Formula & Space group & Method & Rh 4d partial density of states at the Fermi level per eV per Rh atom & Zr 4d partial density of states at the Fermi level per eV per Zr atom & Ga 4s partial density of states at the Fermi level per eV per Ga atom & Ga 4p partial density of states at the Fermi level per eV per Ga atom \\
\hline
Rh2ZrGa & I4/mmm & r2SCAN & 0.21 & 0.28 & 0.015 & 0.22 \\